Calculated properties

* La3MnWO6S3 (space group No. 176): r2SCAN hole mass (in the ab plane) 24 m_e, hole mass (along c) 8.3 m_e
* barium hexafluorogermanate (space group No. 166): r2SCAN hole mass (in the ab plane) 2.6 m_e, hole mass (along c) 9.6 m_e
* Pb2CuPuO8 (space group No. 12): r2SCAN hole mass (along b) 1.6 m_e, hole mass (at 9° from a) 2.7 m_e, hole mass (at 9° from the normal to the ab plane) 9.4 m_e
* CsRbAuSb (space group No. 11): r2SCAN+rVV10 hole mass (at 2° from a) 1.3 m_e, hole mass (along b) 1.7 m_e, hole mass (at 2° from the normal to the ab plane) 13 m_e
* Cs2CuCl3F (space group No. 71): r2SCAN+rVV10 hole mass (along b) 1.1 m_e, hole mass (along a) 4.3 m_e
* Zr3VF15 (space group R-3c): r2SCAN+U hole mass (in the ab plane) 45 m_e
* Ca3AlAs3 (space group No. 62): r2SCAN hole mass (along b) 0.40 m_e, hole mass (along c) 0.82 m_e, hole mass (along a) 1.3 m_e
* BaAgCrSe3 (space group No. 11): r2SCAN hole mass (along b) 0.30 m_e, hole mass (at 9° from the normal to the bc plane) 1.7 m_e, hole mass (at 9° from c) 5.7 m_e
* MnGa2TeS3 (space group No. 1): r2SCAN hole mass (at 13° from c) 0.95 m_e, hole mass (at 24° from the normal to the ac plane) 4.7 m_e, hole mass (at 7° from the normal to the bc plane) 11 m_e
* CsYSe4 (space group No. 125): r2SCAN+rVV10 hole mass (in the ab plane) 0.31 m_e
* InV2O6 (space group No. 5): r2SCAN+U hole mass (at 7° from a) 7.2 m_e, hole mass (along b) 8.9 m_e, hole mass (at 7° from the normal to the ab plane) 10 m_e
* Tl2SeBr2Cl4 (space group No. 139): r2SCAN+rVV10 hole mass (in the ab plane) 2.4 m_e, hole mass (along c) 1.8 m_e
* NaAgMnI4 (space group No. 82): r2SCAN+U+rVV10 hole mass (in the ab plane) 1.7 m_e, hole mass (along c) 1.8 m_e
* RbCuTe (space group No. 12): r2SCAN+rVV10 hole mass (along b) 0.17 m_e, hole mass (at 23° from [101]) 3.4 m_e, hole mass (at 17° from [10−1]) 8.2 m_e
* Cs2K2TeO5 (space group No. 136): r2SCAN hole mass (along c) 23 m_e
* Y[B(OH)4](SO4)·2H2O (space group No. 2): r2SCAN+rVV10 hole mass (at 10° from [1−10]) 3.8 m_e, hole mass (at 19° from [110]) 6.4 m_e, hole mass (at 8° from the normal to the ab plane) 34 m_e